tetragonal CuGa3P2Se2 (P-4m2, no. 115) by DFT-r2SCAN → ε_misfit on InP(001) (best match with symmetry retained) 7.5 %, minimal coincident interface area (MCIA) with InP(001) at 2% tolerance 140 Å², ε_misfit for the best simple lattice match to InP(001) without symmetry breaking 7.5 %, lattice mismatch strain with the InP(001) substrate at the best simple match 7.5 %